Computed values

compound; symmetry; method; remark; result
cubic LaNi₄Ag intermetallic; F4̄3m; r2SCAN meta-GGA; -; "cell volume 355.0 Å³; number of atoms in the cell 24"
triclinic C₂₂H₃₂N₆O₆; P1̄; r2SCAN+rVV10; -; "unit cell volume 543.8 Å³; number of formula units Z 1; volume per atom 8.240 Å³"
ScAlAs2S8; P-4; HSE06 hybrid DFT; -; "volume of the conventional unit cell 315.7 Å³; number of atoms in the cell 12"
Ru2Ti3Al; Amm2; DFT (PBEsol); doubtful: it relaxed to a cell whose proportions differ from the given one's by over 8%; volume of the conventional unit cell (Z = 2) 176.6 Å³
orthorhombic MoNiSi (molybdenum nickel silicide); Imma; SOGGA; -; "unit cell volume 143.8 Å³; number of atoms in the cell 12"
tetragonal LiInO₂ (lithium indium oxide); I4₁/amd; r2SCAN meta-GGA; -; "unit cell volume 174.4 Å³; number of formula units Z 4"
TiRuPtAl; I-4m2; r2SCAN meta-GGA; -; "volume of the conventional unit cell 114.9 Å³; number of atoms in the cell 8"
cubic CoNiGa₂ intermetallic; Fm3̄m; r2SCAN+rVV10; -; cell volume V (16 atoms) 189.0 Å³